DFT results

According to r2SCAN+rVV10, CsLaHgCl6 (space group P-31c) has an energy above hull of 107 meV/atom, a cohesive energy of 3.52 eV/atom, a density of 3.49 g/cm³ and a formation energy with spin-orbit coupling of -2.000 eV/atom.

At the r2SCAN level, FePd8Al2 (space group C2/m) shows a states at the Fermi level per eV per atom of its element (Fe 3d) of 1.06, a states at the Fermi level per eV per atom of its element (Pd 4d) of 0.28 and a states at the Fermi level per eV per atom of its element (Al 3p) of 0.32.

According to r2SCAN, Ti2TaNb (space group Pmm2) (1 + 1 superlattice) has a mean distance from Ta to its 8 nearest neighbours of 2.854 Å.

At the r2SCAN level, Ba3HfSn2O9 (space group P-3m1) shows a static dielectric constant of 20.9.

At the r2SCAN+rVV10 level, the Ag(001)/niobium monoxide-type NbO(110) interface shows a work of separation of 2.11 J/m², a work of adhesion (at most twice the metal's surface energy) of 2.11 J/m², a contact angle of 51 degrees and a spacing of 2.09 Å.

According to r2SCAN, Mn5Co (space group C2/m) (remark: metallic, and in good metals electrons carry most of the heat) has a bulk over shear modulus of 1.35, a longitudinal sound speed of 5.31 km/s, a transverse sound speed of 3.24 km/s, a mean sound speed of 3.58 km/s, a Debye temperature of 446 K and a minimum lattice thermal conductivity of 1.1 W/(m K).

At the r2SCAN level, YScOSe2 (space group P4/nmm) shows a nearest neighbours (Y–O) of 2.23 Å and a nearest neighbours (Sc–Se) of 2.46 Å.

At the DSH level, KCd2InSe4 (space group I-42m) shows a calculated smallest direct gap of 2.002 eV.

At the r2SCAN level, the (110) surface of La5RuSn2 (space group Pbam) (terminated by half a layer of La over La) shows a work function of 2.53 eV.

According to MACE-MPA-0 (machine-learned potential), CrNb4 (space group C2/m) has a lowest optical phonon at the zone centre (negative if imaginary) of 109.3 cm⁻¹.

According to r2SCAN, Y2Pd2O5 (space group P42/m) has an energy above hull of 3 meV/atom, a cohesive energy of 5.82 eV/atom and a density of 6.97 g/cm³.

At the r2SCAN level, Sr3Au2In7 (space group R-3m) shows a unscreened plasma energy of free electrons of 4.97 eV, a least unscreened plasma energy over polarisations of 4.22 eV, a lowest plasmon of 10.89 eV, a plasmonic quality −ε1/ε2 at 633 nm of 0.85, a sunlight absorbed by an opaque piece of 30 % and a daylight through a 10 nm film of 28 %.